compound  space group  functional  remark  result
Ta2O3I4  C2/m, no. 12  r2SCAN+rVV10  -  magnetic moment 0.00 μB/formula unit
Sr2MnVO6  P4/mmm, no. 123  PBEsol  another spin order may be lower  net moment per formula unit 2.78 μB
LiCuFe2Te2S2  P2221, no. 17  r2SCAN  -  net magnetisation per formula unit 0.00 μB
Sc2Ti6TaN9  P-31m, no. 162  r2SCAN  -  magnetic moment 0.00 μB/formula unit
BiSbF  R-3m, no. 166  r2SCAN+rVV10  -  magnetic moment 0.00 μB per formula unit
FeCN3H6S2  C2/m, no. 12  r2SCAN+rVV10  -  magnetic moment 0.00 μB/formula unit
CoPt2Ni  Cmmm, no. 65  revPBE  -  net magnetisation per formula unit 3.48 μB
GdCuO2  R-3m  r2SCAN+U  -  total magnetic moment 0.00 μB per formula unit
Nb3CoMo4  P4/mmm  LDA+SOC  another spin order may be lower  total spin moment 1.08 μB/formula unit
FeAsP  P41212  PBE  another spin order may be lower  magnetic moment per formula unit 1.37 μB
Ba4Pd2TiO8  Immm  HSE06  -  magnetic moment per formula unit 0.00 μB
MnScN2  P4/mmm, no. 123  r2SCAN  -  total magnetic moment 0.00 μB/formula unit
Heusler NbCo2Al  Fm-3m, no. 225  HSE06  -  total spin moment 2.00 μB/formula unit
VAu6Ni  P4/mmm, no. 123  AM05  -  net magnetic moment 0.00 μB/formula unit
Mn5P2Te2  P-3m1  r2SCAN  -  magnetic moment per formula unit 0.00 μB
Ba3Ru2O10  Cm, no. 8  r2SCAN  the magnetic order is undecided  net moment 1.33 μB/formula unit